Simulation summary

HfTiAg$_2$ [P4mm] by MACE-MPA-0 (machine-learned potential) => cell volume V 73.41 Å³, number of formula units Z 1, volume per atom 18.35 Å³
NiFe$_2$Cl$_6$ [C2/c] by r2SCAN+U+rVV10 => conventional cell volume (Z = 4) 756.7 Å³
monoclinic manganese carbonate [P2/c, monoclinic] by r2SCAN+U => volume of the unit cell 107.2 Å³, number of atoms in the cell 10
NiSiP$_2$ [Ima2] by r²SCAN => volume of the conventional unit cell 535.9 Å³, number of formula units Z 8, volume per atom 16.75 Å³